First-principles data

At the r²SCAN level, hexagonal Co₃Cr [P-6m2, #187] shows a formation enthalpy of 0.24 eV atom⁻¹.
At the r²SCAN level, Sc2Mg3Hf2 [Cmmm] shows a ρλ figure of merit along the worst transport axis of 32.6 ×10⁻¹⁶ Ω m².